Simulation summary

Within LDA, ordered In0.5Al0.5N [No. 166] is found to have a unit-cell volume (hexagonal axes) of 123.3 Å³, a number of atoms in the cell of 12 and a volume per atom of 10.28 Å³. Pb16Ti7SnO32 [No. 8] was studied in r²SCANh, where its unit cell volume (112 atoms) equals 2005 Å³.